formula, symmetry, case, functional, valence band maximum below the vacuum level [eV]
MgLa2MnO6, R-3, "(11-20) surface, 5.5 Å film", DFT (r2SCAN), 5.85
YInB2O6(01-12) slab, "R-3, rhombohedral", "terminated by a half layer of O over a half layer of B2O2, a half layer of O and YIn, from the bulk band edges", hybrid DFT (HSE06), 8.76
SrLiP3O9(001) slab, "P-1, triclinic", "terminated by O over P, O, O and 2 O, from the bulk band edges", hybrid DFT (HSE06), 10.89
Bi2(SeO3)3, P21/c, "(100) surface, ending in O over Se, from the bulk band edges", DFT (r2SCAN), 6.87
SnIn2ZnAs4(110) slab, "I-42m, tetragonal", "terminated by ZnSnAs2 over As, from the bulk band edges", hybrid DFT (HSE06), 5.26
AuScS2, R-3m, (01-12) surface, DFT (r2SCAN), 5.95
orthorhombic perovskite HfCaO3(100) slab, -, "terminated by 2 O over CaO, from the bulk band edges", DFT (r2SCAN), 6.78
HP-Bi2O3(10-10) slab, -, -, r2SCAN+rVV10, 5.55